{"formula": "Au4Sn2GeBi", "sg": "I4/mmm", "xc": "DFT-r2SCAN", "reflectance trough wavelength [nm]": 680, "reflectance at the dip minimum [%]": 80}
{"formula": "K2Sc2Bi2S (potassium scandium bismuth sulfide)", "sg": "I4/mmm, #139", "xc": "r²SCAN+rVV10", "reflectance trough wavelength [nm]": 710, "reflectance at the dip minimum [%]": 33}
{"formula": "Ag8Au2Zn", "sg": "C2/m", "xc": "DFT-r2SCAN", "reflectance trough wavelength [nm]": 400, "reflectance at the dip minimum [%]": 30}
{"formula": "Y2MgCu2 intermetallic", "sg": "P4/mbm, #127", "xc": "DFT-r2SCAN", "reflectance trough wavelength [nm]": 500, "reflectance at the dip minimum [%]": 49}
{"formula": "LuMn2Si2 (lutetium manganese silicide)", "sg": "I4/mmm, #139", "xc": "DFT-r2SCAN", "reflectance trough wavelength [nm]": 500, "reflectance at the dip minimum [%]": 45}
{"formula": "ZrIrSi2 (zirconium iridium silicide)", "sg": "Cmcm, #63", "xc": "DFT-r2SCAN", "reflectance trough wavelength [nm]": 570, "reflectance at the dip minimum [%]": 47}
{"formula": "Ni4RhAl5 intermetallic", "sg": "P4/mmm, #123", "xc": "DFT-r2SCAN", "reflectance trough wavelength [nm]": 570, "reflectance at the dip minimum [%]": 36}
{"formula": "ScNiZnAl", "sg": "F-43m", "xc": "DFT-r2SCAN", "reflectance trough wavelength [nm]": 450, "reflectance at the dip minimum [%]": 39}
{"formula": "Y2PtAu intermetallic", "sg": "Fm-3m, #225", "xc": "DFT-r2SCAN", "reflectance trough wavelength [nm]": 390, "reflectance at the dip minimum [%]": 28}
{"formula": "YRhCu2 intermetallic", "sg": "I4/mmm, #139", "xc": "DFT-r2SCAN", "reflectance trough wavelength [nm]": 440, "reflectance at the dip minimum [%]": 47}
{"formula": "CaYSb", "sg": "I4/mmm", "xc": "r²SCAN+rVV10", "reflectance trough wavelength [nm]": 700, "reflectance at the dip minimum [%]": 27}
{"formula": "BaIn2Sn2 intermetallic", "sg": "I4/mmm, #139", "xc": "DFT-r2SCAN", "reflectance trough wavelength [nm]": 650, "reflectance at the dip minimum [%]": 58}
{"formula": "Ti6VTe2 (titanium vanadium telluride)", "sg": "P-62m, #189", "xc": "DFT-r2SCAN", "reflectance trough wavelength [nm]": 540, "reflectance at the dip minimum [%]": 50}
{"formula": "Ba4CaCu3O9 (barium calcium copper oxide)", "sg": "Pm-3n, #223", "xc": "DFT-r2SCAN", "reflectance trough wavelength [nm]": 670, "reflectance at the dip minimum [%]": 6}
{"formula": "Mn2FeIr", "sg": "I-4m2", "xc": "DFT-r2SCAN", "reflectance trough wavelength [nm]": 440, "reflectance at the dip minimum [%]": 54}
{"formula": "Zn5Al intermetallic", "sg": "Cmmm, #65", "xc": "DFT-r2SCAN", "reflectance trough wavelength [nm]": 510, "reflectance at the dip minimum [%]": 73}